First-principles data

- SnCaNa5Sb [R3m]: r²SCAN+rVV10 calculated Kane energy of the transition across the least direct gap 0.27 eV, calculated height of the onset of absorption above the band gap 0.26 eV